[ab initio molecular dynamics (r²SCAN, at a learned potential's melting point)] Pd-In compound Pd7In5 (space group P2/m), temperature: melting, phases: both: enthalpy of fusion from ab initio molecular dynamics = 125 kJ/mol, AIMD relative volume change upon melting = 4.8 %, mass density of the liquid phase from first-principles molecular dynamics at the computed melting point = 9.54 g/cm³, electronic density of states at the Fermi energy, N(EF), in the molten state at the predicted melting temperature (ab initio MD) = 0.41 per eV and atom, volume of the solid at the calculated melting point from ab initio molecular dynamics = 18.27 Å³/atom
[ab initio molecular dynamics (r²SCAN+rVV10, at a learned potential's melting point)] Ca-Al-Bi compound Ca5Al2Bi6 (space group Pbam): enthalpy of fusion from ab initio molecular dynamics = 237 kJ/mol, relative volume change upon fusion = 4.6 %, volume of the solid at the calculated melting point from ab initio molecular dynamics = 32.60 Å³/atom, mass density of the liquid phase from first-principles molecular dynamics at the computed melting point = 5.65 g/cm³, electronic density of states at the Fermi energy, N(EF), in the molten state at the predicted melting temperature (ab initio MD) = 0.32 per eV and atom
[ab initio molecular dynamics (r²SCAN, at a learned potential's melting point)] MnP-type NiSi: enthalpy of fusion from ab initio molecular dynamics = 44.4 kJ/mol, relative volume change upon fusion = 3.7 %, volume of the solid at the calculated melting point from ab initio molecular dynamics = 12.51 Å³/atom, mass density of the liquid phase from first-principles molecular dynamics at the computed melting point = 5.55 g/cm³, average atomic diffusion coefficient in the melt at the calculated melting point (AIMD) = 1.4 10⁻⁵ cm²/s, electronic density of states at the Fermi energy, N(EF), in the molten state at the predicted melting temperature (ab initio MD) = 0.41 per eV and atom
[ab initio molecular dynamics (r²SCAN, at a learned potential's melting point)] LaRuGe3 (space group I4mm): enthalpy of fusion from ab initio molecular dynamics = 152.0 kJ/mol, relative volume change upon fusion = 8.6 %, volume of the solid at the calculated melting point from ab initio molecular dynamics = 20.98 Å³/atom, mass density of the liquid phase from first-principles molecular dynamics at the computed melting point = 6.67 g/cm³, average atomic diffusion coefficient in the melt at the calculated melting point (AIMD) = 1.3 10⁻⁵ cm²/s, electronic density of states at the Fermi energy, N(EF), in the molten state at the predicted melting temperature (ab initio MD) = 0.58 per eV and atom
[ab initio molecular dynamics (r²SCAN+rVV10, at a learned potential's melting point)] magnesium indium antimonide Mg4In14Sb17 (space group Cm), temperature: melting, phases: both: enthalpy of fusion from ab initio molecular dynamics = 798 kJ/mol, relative volume change upon fusion = -10.2 %, mass density of the liquid phase from first-principles molecular dynamics at the computed melting point = 5.83 g/cm³, electronic density of states at the Fermi energy, N(EF), in the molten state at the predicted melting temperature (ab initio MD) = 0.43 per eV and atom, volume of the solid at the calculated melting point from ab initio molecular dynamics = 34.24 Å³/atom
[ab initio molecular dynamics (r²SCAN+rVV10, at a learned potential's melting point)] Nd-Pt-In compound NdPt2In7 (space group I4/mmm): enthalpy of fusion from ab initio molecular dynamics = 205 kJ/mol, relative volume change upon fusion = 5.9 %, volume of the solid at the calculated melting point from ab initio molecular dynamics = 23.96 Å³/atom, mass density of the liquid phase from first-principles molecular dynamics at the computed melting point = 8.76 g/cm³, average atomic diffusion coefficient in the melt at the calculated melting point (AIMD) = 1.0 10⁻⁵ cm²/s, electronic density of states at the Fermi energy, N(EF), in the molten state at the predicted melting temperature (ab initio MD) = 0.46 per eV and atom
[ab initio molecular dynamics (r²SCAN, at a learned potential's melting point)] Sr-Pd compound SrPd (space group Cmcm), temperature: melting, phases: both: enthalpy of fusion from ab initio molecular dynamics = 25.0 kJ/mol, AIMD relative volume change upon melting = 3.5 %, mass density of the liquid phase from first-principles molecular dynamics at the computed melting point = 5.37 g/cm³, average atomic diffusion coefficient in the melt at the calculated melting point (AIMD) = 0.9 10⁻⁵ cm²/s, electronic density of states at the Fermi energy, N(EF), in the molten state at the predicted melting temperature (ab initio MD) = 0.43 per eV and atom, volume of the solid at the calculated melting point from ab initio molecular dynamics = 29.00 Å³/atom
[ab initio molecular dynamics (r²SCAN, at a learned potential's melting point)] Ru2VIn (space group P4/mmm): enthalpy of fusion from ab initio molecular dynamics = 146.8 kJ/mol, relative volume change upon fusion = 9.8 %, volume of the solid at the calculated melting point from ab initio molecular dynamics = 15.83 Å³/atom, mass density of the liquid phase from first-principles molecular dynamics at the computed melting point = 8.79 g/cm³, average atomic diffusion coefficient in the melt at the calculated melting point (AIMD) = 1.8 10⁻⁵ cm²/s, electronic density of states at the Fermi energy, N(EF), in the molten state at the predicted melting temperature (ab initio MD) = 0.92 per eV and atom